Calculated properties

We ran r2SCAN+U on hexagonal potassium hexafluorochromate(IV) and found that its energy above the convex hull is 6 meV/atom and its calculated density is 3.12 g/cm³.
We ran r2SCAN+U on La3Al2VO9 (space group C2/m) and found that its energy above the convex hull is 24 meV/atom and its calculated density is 6.56 g/cm³.
When AgSbTeO6 (space group P-31c) is calculated with r2SCAN meta-GGA, the energy above the convex hull is 0.0 meV/atom, the E_coh per atom is 3.82 eV per atom, the calculated density is 6.06 g/cm³ and the E_form (SOC) is -1.063 eV per atom.
We ran r2SCAN+rVV10 on C11H10Br2O3 (space group P21) and found that its energy above the convex hull is 302 meV/atom, its E_coh per atom is 4.77 eV per atom and its calculated density is 2.19 g/cm³.